At the MACE-MPA-0 (machine-learned potential) level, orthorhombic Sr2IrO2S2 in Imm2, #44 shows a unit cell volume (Z = 2) of 265.8 Å³.
According to PBE+D3(BJ), hexagonal GaAlBAs3 in P63mc, #186 has a unit cell volume of 214.2 Å³, a number of formula units Z of 2 and a volume per atom of 17.85 Å³.
According to r2SCAN meta-GGA, hexagonal NiPt3 in P63/mmc, #194 has a unit cell volume (8 atoms) of 115.8 Å³ and a volume per atom of 14.48 Å³.
At the r2SCAN meta-GGA level, hexagonal CaPd5 in P6/mmm, #191 shows a unit cell volume of 107.3 Å³ and a number of formula units Z of 1.
According to DFT-LDA, rhombohedral Ag3AuO2 in R-3m, #166 (remark: doubtful: it relaxed to a cell whose proportions differ from the given one's by over 8%) has a unit cell volume (hexagonal axes) of 297.1 Å³, a number of formula units Z of 3 and a volume per atom of 16.50 Å³.
At the r2SCAN meta-GGA level, L12 ScRh3 shows a unit cell volume (Z = 1) of 59.12 Å³.
According to vdW-DF-cx, cubic MgNbCu4 in F-43m, #216 has a unit cell volume of 326.9 Å³ and a number of formula units Z of 4.
According to PET-OMAD-S (machine-learned potential), tetragonal Mg5SSe4 in I-4m2, #119 has a unit cell volume of 507.7 Å³, a number of formula units Z of 2 and a volume per atom of 25.38 Å³.